Task: estimate the r2SCAN meta-GGA result for MgZnTi2O6 (space group R3).
Answer: highest phonon frequency 791 cm-1, highest longitudinal phonon frequency at gamma 791 cm-1, mean phonon frequency 382 cm-1, Debye temperature of the mean phonon frequency 733 K, widest phonon gap 6 cm-1 and zero point energy 71.1 meV/atom

Task: estimate the r2SCAN meta-GGA result for BaBiMgF₇ (space group No. 14).
Answer: highest phonon frequency 544 cm-1, highest longitudinal phonon frequency at gamma 544 cm-1, mean phonon frequency 234 cm-1, Debye temperature of the mean phonon frequency 448 K, widest phonon gap 0 cm-1 and zero point energy 43.5 meV/atom

Task: estimate the r2SCAN meta-GGA result for BaCr₂S₃ (space group No. 63) (remark: may be too low, without LO-TO splitting).
Answer: highest phonon frequency 412 cm-1

Task: estimate the r2SCAN+rVV10 result for BaTeSe₂ (space group No. 6) (remark: has imaginary modes; may be too low, without LO-TO splitting).
Answer: highest phonon frequency 196 cm-1

Q: What does r2SCAN+U give for CaMn₂O₄ (space group No. 63) (remark: has imaginary modes; may be too low, without LO-TO splitting)?
A: The highest phonon frequency is 770 cm-1.

Q: What does r2SCAN+U+rVV10 give for CrSiF6·4H2O (space group P21/c)?
A: The highest phonon frequency is 3647 cm-1, the highest longitudinal phonon frequency at gamma is 3647 cm-1, the mean phonon frequency is 906 cm-1, the Debye temperature of the mean phonon frequency is 1738 K, the widest phonon gap is 1809 cm-1 and the zero point energy is 168.5 meV/atom.

Task: estimate the r2SCAN meta-GGA result for Na₂C₂O₄N₈·3H₂O (space group No. 5).
Answer: highest phonon frequency 3714 cm-1, highest longitudinal phonon frequency at gamma 3713 cm-1, mean phonon frequency 849 cm-1, Debye temperature of the mean phonon frequency 1629 K, widest phonon gap 1807 cm-1 and zero point energy 157.9 meV/atom

Task: estimate the r2SCAN meta-GGA result for Bi₁₃O₂₀ (space group No. 197).
Answer: highest phonon frequency 649 cm-1, mean phonon frequency 249 cm-1, Debye temperature of the mean phonon frequency 477 K, widest phonon gap 37 cm-1, zero point energy 46.3 meV/atom and isochoric specific heat at 298 K 0.232 J/(g K)